Simulation summary

| Crystal | Space group | Theory | Remark | Result |
|---|---|---|---|---|
| Sr₃Ni₈B₈ | C2/m | r2SCAN | - | density 4.55 g/cm³; energy above competing phases 96 meV/atom; cohesive energy 5.15 eV/atom; states at Fermi level 0.33 per eV per atom |
| Mn₃Pt₁₂In | Im3̄m | r2SCAN | - | density 17.81 g/cm³; energy above competing phases 7 meV/atom; cohesive energy 5.50 eV/atom; states at Fermi level 0.76 per eV per atom |
| BaLa₂Cd | P4mm | r2SCAN | - | density 5.692 g/cm³; mean distance to the nearest neighbour 3.492 Å; lattice constant a 3.975 Å; lattice constant c 9.738 Å; mean distance from the Cd site to its 13 nearest neighbours 3.693 Å |
| Cu5MnO4 | C2/m | r²SCAN+U | - | density 6.01 g/cm³; energy above competing phases 53 meV/atom |
| Ag₃Au₂ | I4/mmm | r²SCAN+rVV10 | - | density 14.01 g/cm³; energy above competing phases 8 meV/atom; cohesive energy 3.49 eV/atom; states at Fermi level 0.26 per eV per atom |
| Y6HgIn5 | Cmmm | r2SCAN | - | density 6.868 g/cm³; mean distance to the nearest neighbour 3.230 Å; lattice constant a 5.316 Å; lattice constant b 15.94 Å; lattice constant c 7.463 Å; mean distance from the Hg site to its 8 nearest neighbours 3.229 Å |
| melt-quenched amorphous Co₀.₆Fe₀.₂₁Nb₀.₁₂Ta₀.₀₇ | - | r2SCAN | a learned potential made the glass | density 9.47 g/cm³ |
| FeCo₃Pd₂ | P2/m | PBEsol | - | density 10.15 g/cm³; mean distance to the nearest neighbour 2.471 Å; lattice constant a 4.425 Å; lattice constant b 2.621 Å; lattice constant c 6.297 Å; β of the conventional cell 93.53 ° |
| SrAs₂P | C2/m | r²SCAN+rVV10 | - | density 4.64 g/cm³; energy above competing phases 11 meV/atom; cohesive energy 3.66 eV/atom |
| Bi₂MoO₅ | P1̄ | r²SCAN+rVV10 | - | density 6.76 g/cm³; energy above competing phases 121 meV/atom; cohesive energy 4.77 eV/atom |
| Ti₁₅TaO₃₂ | P4̄m2 | r²SCANh | - | density 4.28 g/cm³; energy above competing phases 0 meV/atom |
| Heusler Pd₂HfSn | - | r2SCAN | elastically unstable | density 12 g/cm³ |
| glassy silicon boron oxynitride (Si₀.₉₅B₀.₀₅O₀.₂₈₂N₁.₁₂₉) | - | r²SCAN+rVV10 | a learned potential made the glass | density 2.941 g/cm³; Young's modulus 223.947 GPa; mean coordination of the cations 3.968; mean bond length 1.714 Å; formation energy -1.365 eV/atom |
| Co₃Ni₄Pt₂ | C2/m | r2SCAN | - | density 12.5 g/cm³ |
| Hf₃AuN | Pm3̄m | r²SCAN+rVV10 | - | density 14.85 g/cm³; energy above competing phases 115 meV/atom; cohesive energy 6.78 eV/atom; states at Fermi level 0.47 per eV per atom |
| TiPd5 | Cmmm | r2SCAN | - | density 10.81 g/cm³; energy above competing phases -14 meV/atom; cohesive energy 4.69 eV/atom; states at Fermi level 0.47 per eV per atom |